Computed values

Q: What does r2SCAN meta-GGA give for Li4Ag4Al (I4/mmm, tetragonal)?
A: The main component Vzz of the EFG tensor at Li is -0.03 ×10²¹ V/m², the main component Vzz of the EFG tensor at Ag is 5.06 ×10²¹ V/m², the quadrupole asymmetry parameter for silver is 0.91, the main component Vzz of the EFG tensor at Al is 0.97 ×10²¹ V/m², the quadrupole asymmetry parameter for aluminum is 0.00 and the magnitude of the Al quadrupole coupling constant is 3.44 MHz.

Q: What does r2SCAN meta-GGA give for Mg14SnSb (P-6m2, hexagonal)?
A: The main component Vzz of the EFG tensor at Sb is 7.07 ×10²¹ V/m², the quadrupole asymmetry parameter for antimony is 0.00, the magnitude of the Sb quadrupole coupling constant is 92.9 MHz and the highest Sb NQR frequency is 27.9 MHz.